Calculated properties

orthorhombic NaFeTe2O6 (Pbca) by r2SCAN+U → total magnetization per formula unit 0.00 μ_B
rhombohedral calcium uranate by DFT (r2SCAN) → total spin moment per formula unit 0.00 μB
dititanium nitride (P$\bar{3}$1m) by DFT (r2SCAN) → total spin moment per formula unit 0.00 μB
thallium monosulfide (R$\bar{3}$m) by r2SCAN+rVV10 → magnetic moment per formula unit 0.00 μB